| Compound | Space group | Functional | Result |
|---|---|---|---|
| Zn3BeS4 | R3m | HSE06 hybrid DFT | unit cell volume (hexagonal axes, 24 atoms) 445.2 Å³; volume per atom 18.55 Å³ |
| NbSe | Pm-3m | PET-OMat-S (machine-learned potential) | cell volume 130.2 Å³; number of atoms in the cell 6; volume per atom 21.69 Å³ |
| CaAlInO4 | P21/m | rMS-RPBEl | volume of the conventional unit cell 177.0 Å³; number of atoms in the cell 14; volume per atom 12.64 Å³ |
| stannous telluride | Pm-3m | r2SCAN meta-GGA | volume of the unit cell 58.52 Å³; number of atoms in the cell 2; volume per atom 29.26 Å³ |
| HfGeO4 | Cmmm | HSE06 hybrid DFT | conventional cell volume (12 atoms) 130.1 Å³; volume per atom 10.85 Å³ |
| CaZnGe | P63/mmc | optB88-vdW | unit cell volume (Z = 2) 130.8 Å³ |
| SrYCoO4 | C2 | r2SCAN+U | cell volume V 333.5 Å³; number of formula units Z 4 |
| Na16Ba6N | Im-3m | r2SCAN meta-GGA | unit-cell volume 1928 Å³; number of formula units Z 2 |
| HfIrCu | Cmcm | DFT (PBEsol) | unit cell volume (Z = 4) 189.6 Å³; volume per atom 15.80 Å³ |
| AlMo | I41/amd | r2SCAN+SOC | conventional cell volume (Z = 4) 119.1 Å³ |
| PtAs | P63/mmc | r2SCAN meta-GGA | conventional cell volume (4 atoms) 71.16 Å³; volume per atom 17.79 Å³ |
| AgTaO3 | R-3c | r2SCAN+rVV10 | cell volume V (hexagonal axes) 361.3 Å³; number of formula units Z 6 |
| Ag2HfBr4Cl2 | C2/m | HSE06+D3 | unit cell volume 520.2 Å³; number of formula units Z 2 |
| ScHfSi | P4/nbm | r2SCAN meta-GGA | volume of the unit cell 1393 Å³; number of formula units Z 24 |
| Hg4Te3S | Cmmm | PET-MAD-S 1.6 (machine-learned potential) | volume of the conventional unit cell 884.2 Å³; number of formula units Z 4 |
| La2GeTe | R-3m | r2SCAN+rVV10 | unit cell volume (hexagonal axes) 390.6 Å³; number of atoms in the cell 12 |
| La2PtTe | R3m | r2SCAN+rVV10 | unit cell volume (hexagonal axes) 373.8 Å³; number of formula units Z 3 |
| MgZnO2 | P-4m2 | r2SCAN meta-GGA | volume of the conventional unit cell 47.20 Å³; number of atoms in the cell 4; volume per atom 11.80 Å³ |
| krypton | Fm-3m | DFT-LDA | conventional cell volume 151.1 Å³; number of atoms in the cell 4 |
| InSnSb | Imm2 | r2SCAN+rVV10 | unit cell volume (12 atoms) 326.5 Å³ |
| Ta2AlC | R-3m | PET-MAD-S 1.6 (machine-learned potential) | volume of the conventional unit cell (hexagonal axes, 12 atoms) 171.9 Å³ |
| Rb4LiPa3S8 | R-3m | r2SCAN+rVV10 | unit cell volume (hexagonal axes, 48 atoms) 1309 Å³ |
| GeAsSe | Pnna | r2SCAN+rVV10 | unit-cell volume (Z = 8) 616.8 Å³; volume per atom 25.70 Å³ |
| Cu2RhSe4 | P2/m | PET-OMat-S (machine-learned potential) | unit cell volume 136.6 Å³; number of formula units Z 1 |
| orthorhombic Ti3Sn | - | DFT (PBEsol) | volume of the unit cell 277.4 Å³; number of atoms in the cell 16 |
| Y4MgCo6Ge6 | Im-3m | r2SCAN meta-GGA | unit cell volume 566.1 Å³; number of atoms in the cell 34 |
| Fe2Co2Al | R-3m | DFT-LDA | cell volume (hexagonal axes, Z = 3) 161.2 Å³ |
| calcium iron arsenide | I4/mmm | r2SCAN meta-GGA | unit cell volume 185.8 Å³; number of formula units Z 2 |
| rubidium monogermanide | P-43n | r2SCAN meta-GGA | unit cell volume (64 atoms) 2326 Å³; volume per atom 36.34 Å³ |
| PbSn2ZnSe3S | Cm | DFT (PBEsol) | volume of the conventional unit cell 421.4 Å³; number of atoms in the cell 16; volume per atom 26.34 Å³ |
| Ca2TiSnO6 | P4/mmm | rigid-ion Morse (force field) | cell volume V (10 atoms) 121.9 Å³ |
| Sc2AlN3 | P-3m1 | SCAN | volume of the unit cell 62.07 Å³; number of formula units Z 1 |